{"formula": "Lu2IrSi3", "sg": "P6/mmm", "xc": "r2SCAN+rVV10", "unit cell volume [Å³]": 216.1, "number of atoms in the cell": 12}